When Sc₅InN₆ (scandium indium nitride) (space group C2/m, No. 12) is calculated with MACE-MPA-0+D3(BJ) (machine-learned potential), the volume of the unit cell is 273.2 Å³, the number of atoms in the cell is 24 and the volume per atom is 11.38 Å³.